Calculated properties

| formula | symmetry | functional | result |
|---|---|---|---|
| monoclinic NbMo3 | P2_1/m | r²SCAN | cell volume V (8 atoms) 132.6 Å³ |
| rhombohedral Ra2CuAsF2 | R3m | PBEsol | unit cell volume (hexagonal axes, Z = 3) 421.2 Å³; volume per atom 23.40 Å³ |
| monoclinic In2Ga8As5Sb5 | Cm | PBEsol | volume of the conventional unit cell 1068 Å³; number of atoms in the cell 40 |
| hexagonal RePt3 | P6_3/mmc | HSE06 | volume of the unit cell (8 atoms) 119.3 Å³; volume per atom 14.91 Å³ |
| alpha-Cs3Sb2Cl9 | P321 | vdW-DF3-opt2 | cell volume V 446.2 Å³; number of atoms in the cell 14; volume per atom 31.87 Å³ |
| tetragonal KNbF6 | P4_2/mcm | SevenNet-l3i5 (machine-learned potential) | unit cell volume (16 atoms) 287.0 Å³ |
| monoclinic SnSb3As | Cc | r²SCAN+rVV10 | cell volume 619.2 Å³; number of formula units Z 4; volume per atom 30.96 Å³ |
| CaFePtSi2 | I-4m2 | optB86b-vdW | conventional cell volume (10 atoms) 160.6 Å³ |
| rhombohedral ScGaO2 | R3m | HSE06+D3 | volume of the unit cell (hexagonal axes, Z = 3) 163.6 Å³ |
| cubic GeSnO3 | Pm-3m | PET-OMat-S (machine-learned potential) | cell volume V (5 atoms) 66.82 Å³ |
| tetragonal In2TeSe2 | I4_1md | r²SCAN | conventional cell volume 707.6 Å³; number of atoms in the cell 20 |
| tetragonal AgGaS2 | - | OFR2 | cell volume (Z = 4) 338.7 Å³ |